Computed values

CoFePt (Imm2, no. 44); PBEsol; conventional cell volume: 74.65 Å³; number of formula units Z: 2
AlNaP$_2$S$_3$Se$_3$ (P1, no. 1); r2SCAN+D3(BJ); unit cell volume: 224.3 Å³; number of atoms in the cell: 10